First-principles data

## cubic Cs4PbNp3O12 (Im-3m)
r²SCAN+U results
magnetic moment: 0.00 μB per formula unit

## hexagonal ZrPCl (P63mc)
PBE results
magnetic moment: 0.00 μB per formula unit

## orthorhombic Cs2SiAs2 (Ibam)
r²SCAN+rVV10 results
magnetic moment: 0.00 μB per formula unit

## triclinic MnCrF6 (P-1)
PBE results
magnetic moment: 0.00 μB per formula unit

## NbAsO4 (Pnma)
r²SCAN+D4 results
magnetic moment: 0.00 μB per formula unit

## monoclinic ZrVSe4 (P2/m)
TM results
magnetic moment: 1.12 μB per formula unit

## YMgIn (P-62m)
r2SCAN results
magnetic moment: 0.00 μB per formula unit

## Sr4CaCu2Hg (I4/mcm)
r2SCAN results
magnetic moment: 0.00 μB per formula unit